Computed values

Within DFT (r2SCAN), Co1 Ge1 Ti1 (P-62m, No. 189) is found to have an E_f of -0.5 eV/atom.
Within DFT (r2SCAN), Ag4 Sb1 Sn1 (P4mm, No. 99) is found to have a shear elastic modulus of 16.2 GPa, an E of 45.5 GPa, a Poisson's ratio of 0.40, a crystallographic density Dx of 8.96 g/cm³, a B of 76.9 GPa and an A^U of 1.7.
Cl5 La5 O13 Th1 W2 (P-1, No. 2) was studied in r2SCAN+rVV10, where its theoretical band gap equals 3.2 eV.
Within HSE06+D3, S2 Se1 Y2 (Immm, No. 71) is found to have a theoretical Eg (direct) of 3.05 eV, a crystallographic density Dx of 4.05 g/cm³ and an E_hull (compound itself excluded from the hull) of 74 meV atom⁻¹.
Sn1 Ti1 Zn1 (Amm2, No. 38) was studied in DFT (r2SCAN), where its stiffness coefficient c44 equals 49.3 GPa, its stiffness coefficient c55 equals 58.8 GPa and its stiffness coefficient c66 equals 68.1 GPa.
Within r2SCAN with HSE06 band edges, a S monovacancy (VS) in Cd1 S4 Zn3 (P-43m, No. 215) (at the allowed chemical potentials that minimize its formation energy) (remark: further charges may be stable) is found to have an E_form at the VBM (q = +2) of -1.03 eV, an E_form at the VBM (q = +1) of 0.67 eV, an E_form at the VBM (q = 0) of 1.86 eV, an E_form at the VBM (q = -1) of 4.76 eV and an E_form at the VBM (q = -2) of 7.64 eV.
CdHg3ZnSe5 (Imm2) was studied in SOGGA11, where its incompressibility equals 37 GPa.
Al1 Sc2 Y1 (P4/mmm, No. 123) was studied in DFT (r2SCAN), where its shear elastic modulus equals 41 GPa and its E equals 100 GPa.
Within DFT (r2SCAN), the (10-11) surface of Zr5Sn3N (P63/mcm) (ending in half a plane of ZrSn over Zr) is found to have an E_vac − EF of 3.4 eV.
Within DFT (r2SCAN), Ir1 Pt1 Si2 Zn4 (P-6m2, No. 187) is found to have a D(EF) with spin-orbit interaction of 0.14 per eV per atom and a SOC-corrected cohesive energy of 3.75 eV/atom.
Within DFT (r2SCAN), Ir2 La6 Pt1 Ru1 (R3, No. 146) is found to have a L* value of 75, an a* coordinate in CIELAB color space of 0.00, a yellowness (b*) of -1 and a metric chroma C*ab of 2.
Within DFT (r2SCAN), Fe5GeB2 (I4/mcm) is found to have an electric field gradient (EFG) Vzz at germanium nuclei of 3.11 ×10²¹ V/m², an asymmetry parameter of the electric field gradient at Ge of 0.00, a Ge quadrupolar coupling constant CQ (absolute value) of 14.8 MHz, a highest pure quadrupole resonance frequency of germanium of 2.46 MHz, an electric field gradient (EFG) Vzz at boron nuclei of 0.23 ×10²¹ V/m² and an asymmetry parameter of the electric field gradient at B of 0.56.
Within r2SCAN shifted to the HSE06 gap, As1 Rh1 Se1 (Pca2_1, No. 29) is found to have a refractive index for 589 nm light polarised parallel to the a-axis of 5.47, a b-axis refractive index at 589 nm of 5.58 and a n (E ∥ c, λ = 589 nm) of 5.58.
Within DFT (r2SCAN), Ru2 Sc4 Sn5 (P2/m, No. 10) is found to have a stiffness coefficient c44 of 40.1 GPa, a stiffness coefficient c55 of 45.1 GPa, a stiffness coefficient c66 of 45.4 GPa, a stiffness coefficient c15 of -11.4 GPa, a stiffness coefficient c25 of 1.0 GPa and a stiffness coefficient c35 of -4.0 GPa.
Within r2SCAN + SOC, As3 Be2 P1 Si2 (C2, No. 5) is found to have an intrinsic thermopower at 600 K with a scattering rate proportional to the density of states of -100 uV/K and an intrinsic thermopower at 900 K with a scattering rate proportional to the density of states of -74 uV/K.
C6H17GeN3S3 (P-1, No. 2) was studied in hybrid DFT (HSE06), where its theoretical band gap equals 4.1 eV.
Al1 C2 Ga1 Hf4 (P-6m2, No. 187) was studied in DFT (r2SCAN), where its Hf 5d partial density of states at the Fermi level per eV per Hf atom equals 0.42, its Ga 4s partial density of states at the Fermi level per eV per Ga atom equals 0.024, its Ga 4p partial density of states at the Fermi level per eV per Ga atom equals 0.14, its Al 3p partial density of states at the Fermi level per eV per Al atom equals 0.13 and its C 2p partial density of states at the Fermi level per eV per C atom equals 0.035.
Within r2SCAN+rVV10, Se2 Sn1 Y4 (Cmcm, No. 63) is found to have an Y 4d partial density of states at the Fermi level per eV per Y atom of 0.93, a Sn 5s partial density of states at the Fermi level per eV per Sn atom of 0.007, a Sn 5p partial density of states at the Fermi level per eV per Sn atom of 0.12 and a Se 4p partial density of states at the Fermi level per eV per Se atom of 0.064.
Within r2SCAN+rVV10 shifted to the HSE06 gap, (C6H10N2)Cl2 (P-1, No. 2) is found to have a refractive index at 589 nm for light polarized at 37° to a of 1.62, a RI at 589 nm (31° from the c axis) of 1.87 and a refractive index at 589 nm for light polarized at 47° to b of 1.91.
Conduction electrons in Li3BS3 (lithium orthothioborate) (Pnma, No. 62) was studied in r2SCAN + SOC, where its largest ratio of power factor to scattering time at 300 K equals 10 ×10¹⁰ W/(m K² s), its largest ratio of power factor to scattering time at 600 K equals 20 ×10¹⁰ W/(m K² s) and its largest ratio of power factor to scattering time at 900 K equals 23 ×10¹⁰ W/(m K² s).
Mg1 Si1 (Cmcm, No. 63) was studied in DFT (r2SCAN), where its reflectance at 450 nm equals 61 %, its reflectance at 550 nm equals 47 %, its reflectance at 633 nm equals 44 % and its reflectance at 650 nm equals 43 %.
Within r2SCAN+rVV10, the (10-11) surface of rhombohedral Sb (R-3m) (ending in Sb over Sb) is found to have a surface energy σ of 0.6 J/m².
Ce1 Cs1 Mn1 O3 (Cmcm, No. 63) was studied in r2SCAN+U shifted to the HSE06 gap, where its long-wavelength index of refraction equals 1.86, its optical permittivity ε_opt equals 3.45, its real part of the complex refractive index at 589 nm equals 1.90, its static electronic birefringence equals 0.113, its birefringence at 589 nm equals 0.127 and its photon energy at which the direct absorption coefficient reaches 1 μm⁻¹ equals 3.00 eV.
Within DFT (r2SCAN), C3 N1 O3 Sc8 (R-3m, No. 166) is found to have a N 2p orbital occupancy per atom of 4.3 and a centroid of the occupied N 2p PDOS (EF = 0) of -4.25 eV.
Ga2 Ni5 Sb1 (I4/mmm, No. 139) was studied in DFT (r2SCAN), where its mean Bader charge on nickel atoms equals -0.18 e, its mean Bader charge on gallium atoms equals 0.31 e and its mean Bader charge on antimony atoms equals 0.25 e.
Within r2SCAN + SOC, conduction electrons in TeO3 (tellurium(VI) oxide) (R-3c, No. 167) is found to have a 900 K Seebeck coefficient when doped to 1e+18 carriers per cubic centimeter of -564 uV/K, a 900 K Seebeck coefficient when doped to 1e+19 carriers per cubic centimeter of -367 uV/K, a 900 K Seebeck coefficient when doped to 1e+20 carriers per cubic centimeter of -183 uV/K and a 900 K Seebeck coefficient when doped to 1e+21 carriers per cubic centimeter of -64 uV/K.
A (001) slab of Al1 O5 Ti2 (Cmcm, No. 63) (14.5 Å thick film) was studied in BLYP+U, where its E_vac − EF equals 3.2 eV.
Within hybrid DFT (HSE06), a (100) slab of Co1 Sn1 Ti1 (Pnma, No. 62) (12.4 Å thick film) (remark: doubtful: it includes the strain energy of another functional's geometry) is found to have a surface energy σ of 1.7 J/m².
B19 MoRh was studied in optB88-vdW, where its DOS within ~0.2 eV of EF equals 0.807 states/eV per atom and its Fermi velocity averaged over the Fermi surface equals 5.077 10⁵ m/s.
Within r2SCAN+rVV10, gallium nitride (110) (F-43m) with a lanthanum oxybromide (001) (P4/nmm) overlayer is found to have a work of interfacial separation of 0.265 J/m², a shortest interfacial contact distance of 2.91 Å and an interfacial dipole of -0.474 eV.
Within r2SCAN+rVV10, CeAm2P3 (Immm) is found to have a magnetization of 1.05 T and a DOS spin polarization at EF of 100 %.
Al2 Mg1 Se4 (I-4, No. 82) was studied in MACE-MPA-0 (machine-learned potential), where its average volume per atom equals 26 Å³/atom.